r2SCAN shifted to the HSE06 gap predicts that gamma-Li₃PS₄ has an energy at which direct absorption first reaches 1 per micrometre of 4.23 eV, a calculated excess of the optical onset over the energy gap of 0.30 eV, an energy at which direct absorption first reaches 10 per micrometre of 5.11 eV, an absorption coefficient at 589 nm from direct transitions of 0.00 per μm and a maximum theoretical PV efficiency for a 0.5-micrometer-thick absorber (direct absorption only) of 0.0 %.
r²SCAN predicts that Ag1 O6 Te1 Ti1 (space group C2/c) has an absolute local spin moment on Ag including SOC of 0.47 μ_B.
r²SCAN gives Mg1 Nb3 O8 (space group Cm) a net spin moment of 0.0 μ_B/atom.
r2SCAN+rVV10 predicts that a-Ti₀.₈₃Ta₀.₁₇O₂.₀₈₅ (remark: a learned potential made the glass) has a mean Born charge of O of -2.66 e, a mean Born charge of Ta of 6.62 e and a mean Born charge of Ti of 5.36 e.
r2SCAN+rVV10 predicts that the (100) surface of Nd1 P2 S7 Tl1 (space group P2₁/c) (Tl termination above 2 S) has a surface energy per unit area of 0.2 J/m².
r2SCAN with HSE06 band edges gives Fe substituting for Na (Fe_Na) in B5 Na1 O9 Pb1 (space group P2₁/c) a (3-/2-) thermodynamic transition level above the valence band edge of 5.58 eV and a (3-/2-) thermodynamic transition level below the conduction band edge of 0.37 eV.
r2SCAN+SOC gives Co1 P1 Sb1 (space group P2₁/c) (remark: The undoped crystal's own electrons and holes change the coefficient by 10 μV/K or more up to 10¹⁸ per cm³ at 300 K, up to 10¹⁹ at 600 K and up to 10²⁰ at 900 K, and the second set's often at heavier doping and lower temperature too. Those values hang on the gap, and on giving electrons and holes the same relaxation time. r2SCAN usually makes a gap too narrow. HSE06 gives these bands a gap of 0.28 eV) an intrinsic Seebeck coefficient along the direction of highest electrical conductivity at 300 K of 181 uV/K, an intrinsic Seebeck coefficient along the direction of highest electrical conductivity at 600 K of 137 uV/K, an intrinsic Seebeck coefficient along the direction of highest electrical conductivity at 900 K of 118 uV/K, a 300 K undoped thermopower along the axis of second-highest σ of 385 uV/K, a 600 K undoped thermopower along the axis of second-highest σ of 199 uV/K and a 900 K undoped thermopower along the axis of second-highest σ of 139 uV/K.
r²SCAN gives the (10-10) surface of Ni1 P1 Rh1 (space group P-62m) (t_film = 20.4 Å) a vacuum work function of 4.9 eV.